DFT results

r2SCAN meta-GGA gives YPd3Si (space group P4mm, #99) a shear modulus of elasticity of 48.7 GPa, a modulus of elasticity of 131 GPa, a Poisson's ratio of 0.34, a density of 8.22 g/cm^3, a bulk modulus of 136 GPa and an A_U of 0.20.
r2SCAN+rVV10 gives C5H8AgBrN2 (space group C2/m, #12) a main component V_zz of the EFG tensor at Br of 23.2 ×10²¹ V/m², a η of the EFG at Br of 0.04, a size of the Br NMR quadrupolar coupling C_Q of 174 MHz and a highest-frequency Br NQR line of 86.8 MHz.
r2SCAN+rVV10 predicts that TaV2S6 (space group P-1, #2) has a monolayer WF of 5.75 eV, a single-layer total magnetization of 2.9 μB per formula unit, a monolayer thickness excluding van der Waals radii of 3.00 Å, a stacking period per layer in the parent crystal of 5.96 Å and a shortest interatomic distance between layers of 3.57 Å.
r2SCAN+rVV10 with HSE06 band edges predicts that a XeIF7(112) [I4/m]/InAs(110) [F-43m] junction has a valence band offset (XeIF7 relative to InAs) of -2.90 eV and a conduction band offset (XeIF7 relative to InAs) of 1.50 eV.
r2SCAN+rVV10 gives high-pressure monoclinic NbS3 a root-mean-square displacement of Nb along one axis at 0 K of 0.034 Å and a root-mean-square displacement of S along one axis at 0 K of 0.049 Å.
r2SCAN+U+rVV10 gives NH4FePO4·H2O (space group Pc, #7) a percentage change in lattice constant a for a volume change of 1% of 0.34, a Δb/b (%) per 1% ΔV/V of 0.53 and a linear strain along c (%) per 1% increase in volume of 0.13.
r2SCAN+rVV10 predicts that C3H10I3NO3Pb (space group C2) has a stiffness coefficient c11 of 22.6 GPa, a stiffness coefficient c12 of 13.9 GPa, a stiffness coefficient c13 of 7.8 GPa, a stiffness coefficient c22 of 38.0 GPa, a stiffness coefficient c23 of 7.9 GPa and a stiffness coefficient c33 of 22.0 GPa.
GGA-PBEsol gives Ru7Cu (space group Fm-3m) an incompressibility of 315 GPa.